Simulation summary

HSE06 gives interstitial O in α-Al2O3 (R-3c) a metastable (0/-) charge transition level above the VBM of 4.68 eV, a metastable (0/-) charge transition level below the CBM of 3.42 eV, a metastable (-/2-) charge transition level above the VBM of 3.84 eV and a metastable (-/2-) charge transition level below the CBM of 4.27 eV. r2SCAN gives Mg on Hf's site next to Ti on Hf's site in HfO2 (Pca21) (remark: the host may rearrange around Mg_Hf–Ti_Hf(0)) a metastable (0/-) charge transition level above the VBM of 0.85 eV. r2SCAN gives a pair made of Hf incorporated on the Si sublattice and an interstitial H atom in alpha-quartz silicon(IV) oxide (P3_221) a metastable (+/0) charge transition level above the VBM of 4.65 eV and a metastable (0/-) charge transition level above the VBM of 3.26 eV. PBE0 predicts that C on N's site next to Sc on Al's site in wurtzite AlN (P63mc) has a metastable (+/0) charge transition level above the VBM of 0.87 eV. HSE06 predicts that a pair made of N incorporated on the O sublattice and Ti incorporated on the In sublattice in c-indium sesquioxide has a metastable (4+/3+) charge transition level above the VBM of 0.11 eV, a metastable (4+/3+) charge transition level below the CBM of 2.49 eV, a metastable (2+/+) charge transition level above the VBM of 1.99 eV, a metastable (2+/+) charge transition level below the CBM of 0.61 eV, a metastable (+/0) charge transition level above the VBM of 1.57 eV and a metastable (+/0) charge transition level below the CBM of 1.03 eV.